Computed values

| formula | space group | case | method | remark | result |
|---|---|---|---|---|---|
| LiCaYBr6 | P-31c | bromine vacancy | r2SCAN+rVV10 with HSE06 band edges | - | emission bandwidth at 300 K for hole capture by a center of charge 0 0.60 eV |
| CaGa2Se4 | I422 | antisite selenium on the gallium sublattice | r2SCAN+rVV10 with HSE06 band edges | further charges may be stable | photoluminescence linewidth at 300 K for recombination of a conduction-band electron with the defect in charge state 0 0.39 eV |
| TiSi2O6 | C2/c | oxygen vacancy, on the 8f position with (x, y, z) = (0.14, 0.49, 0.96) | r2SCAN with HSE06 band edges | - | emission bandwidth at 300 K for hole capture by a center of charge +1 0.73 eV |
| Sr4Hf3SnO12 | P-1 | hafnium vacancy, Wyckoff 1b, (x, y, z) = (0, 0, 0.5) | r2SCAN with HSE06 band edges | - | photoluminescence linewidth at 300 K for recombination of a conduction-band electron with the defect in charge state -3 0.65 eV |
| SrSi7P10 | P1 | phosphorus self-interstitial | r2SCAN with HSE06 band edges | further charges may be stable | photoluminescence linewidth at 300 K for recombination of a conduction-band electron with the defect in charge state +2 0.35 eV |
| YF3 | P6_3/m | titanium substituting for yttrium | r2SCAN with HSE06 band edges | further charges may be stable | photoluminescence linewidth at 300 K for recombination of a conduction-band electron with the defect in charge state +1 0.85 eV |
| LaSiBO5 stillwellite | P3_1 | antisite boron on the silicon sublattice | r2SCAN with HSE06 band edges | - | photoluminescence linewidth at 300 K for recombination of a conduction-band electron with the defect in charge state 0 0.83 eV |
| CsNaTe | P4/nmm | thulium substituting for sodium | r2SCAN+rVV10 with HSE06 band edges | further charges may be stable | emission bandwidth at 300 K for hole capture by a center of charge +1 0.31 eV |
| La3GaO6 | Cmc2_1 | oxygen vacancy, Wyckoff 8b, (x, y, z) = (0.16, 0.01, 0.27) | r2SCAN with HSE06 band edges | further charges may be stable | emission bandwidth at 300 K for hole capture by a center of charge +1 0.56 eV |
| ordered Sc0.25Al0.75N | Cm | nitrogen vacancy, site 2a: 0.3 0 0.29 | r2SCAN with HSE06 band edges | further charges may be stable | photoluminescence linewidth at 300 K for recombination of a conduction-band electron with the defect in charge state +2 0.55 eV |
| scheelite-type SrMoO4 | - | strontium self-interstitial | r2SCAN with HSE06 band edges | further charges may be stable | emission bandwidth at 300 K for hole capture by a center of charge +1 0.64 eV |
| InAl7N8 | Cm | N on In's site | HSE | - | emission bandwidth at 300 K for hole capture by a center of charge 0 0.65 eV |
| zinc-blende Ge0.5Si0.5 | - | iron substituting for silicon | r2SCAN with HSE06 band edges | further charges may be stable | emission bandwidth at 300 K for hole capture by a center of charge -1 0.17 eV |
| Ca5Ga6O14 | Cmc2_1 | fluorine substituting for oxygen, Wyckoff 8b, (x, y, z) = (0.16, 0.15, 0.91) | r2SCAN with HSE06 band edges | - | emission bandwidth at 300 K for hole capture by a center of charge 0 0.86 eV |
| Li2CaGeO4 | I-42m | fluorine substituting for oxygen | r2SCAN with HSE06 band edges | - | emission bandwidth at 300 K for hole capture by a center of charge -1 0.76 eV |
| Bi3In5S12 | C2/m | antisite indium on the bismuth sublattice, site multiplicity 4, Wyckoff letter i, coordinates 0.45, 0, 0.29 | r2SCAN with HSE06 band edges | further charges may be stable | emission bandwidth at 300 K for hole capture by a center of charge -2 0.37 eV |
| GeS2 | I-42d | germanium self-interstitial | r2SCAN with HSE06 band edges | - | emission bandwidth at 300 K for hole capture by a center of charge -2 0.41 eV |
| PbFCl-type NdSF | - | phosphorus substituting for sulfur | r2SCAN with HSE06 band edges | - | emission bandwidth at 300 K for hole capture by a center of charge -1 0.42 eV |
| La2O2(O2) | C2/m | N on O's site, site 4i at 0.43 0 0.57 | r2SCAN with HSE06 band edges | - | emission bandwidth at 300 K for hole capture by a center of charge -1 0.69 eV |
| MgSn2O3 | Pnma | antisite magnesium on the tin sublattice, 4c site (0.27, 0.25, 0.5) | r2SCAN with HSE06 band edges | further charges may be stable | emission bandwidth at 300 K for hole capture by a center of charge -2 0.47 eV |
| corundum-type In2O3 | R-3c | Al on In's site | r2SCAN with HSE06 band edges | - | photoluminescence linewidth at 300 K for recombination of a conduction-band electron with the defect in charge state +1 0.65 eV |
| InGa2N3 | Cmc21 | In vacancy | r2SCAN with HSE06 band edges | further charges may be stable | emission bandwidth at 300 K for hole capture by a center of charge -1 0.32 eV |
| pyrochlore In2Ge2O7 | - | magnesium substituting for indium | r2SCAN with HSE06 band edges | further charges may be stable | photoluminescence linewidth at 300 K for recombination of a conduction-band electron with the defect in charge state 0 0.64 eV |
| MgTi2O2(PO4)2 | P2_1/c | nitrogen substituting for oxygen, Wyck. 4e, frac. coords [0.26, 0.51, 0.18] | r2SCAN with HSE06 band edges | - | photoluminescence linewidth at 300 K for recombination of a conduction-band electron with the defect in charge state 0 0.80 eV |
| Al2SiO5 | Pnnm | nitrogen substituting for oxygen, on the 4g position, fractional coordinates 0.42, 0.64, 0 | r2SCAN with HSE06 band edges | further charges may be stable | photoluminescence linewidth at 300 K for recombination of a conduction-band electron with the defect in charge state 0 0.86 eV |
| Ca2Al2O5 | Fmmm | Ca vacancy | r2SCAN with HSE06 band edges | further charges may be stable | photoluminescence linewidth at 300 K for recombination of a conduction-band electron with the defect in charge state -1 0.70 eV |
| Ba3SnTeS4 | Cmcm | Al on Sn's site | r2SCAN+rVV10 with HSE06 band edges | further charges may be stable | photoluminescence linewidth at 300 K for recombination of a conduction-band electron with the defect in charge state 0 0.39 eV |
| Na2HfSi2O7 | P-1 | antisite hafnium on the sodium sublattice, site multiplicity 2, Wyckoff letter i, coordinates 0.26, 0.15, 0.51 | r2SCAN with HSE06 band edges | further charges may be stable | emission bandwidth at 300 K for hole capture by a center of charge +2 0.71 eV |
| kappa-Al2O3 | - | aluminum vacancy, site 4a: 0.18 0.35 0.2 | r2SCAN with HSE06 band edges | - | photoluminescence linewidth at 300 K for recombination of a conduction-band electron with the defect in charge state -2 0.84 eV |
| GaAl3P4 | P-43m | P on Al's site | r2SCAN with HSE06 band edges | - | emission bandwidth at 300 K for hole capture by a center of charge +1 0.28 eV |
| SrCa5O6 | C2/m | iron substituting for calcium, Wyck. 4h, x/a = 0, y/b = 0.17, z/c = 0.5 | r2SCAN with HSE06 band edges | - | emission bandwidth at 300 K for hole capture by a center of charge 0 0.63 eV |
| HgCd3S4 | P-43m | Cr on Cd's site | r2SCAN+rVV10 with HSE06 band edges | - | emission bandwidth at 300 K for hole capture by a center of charge 0 0.31 eV |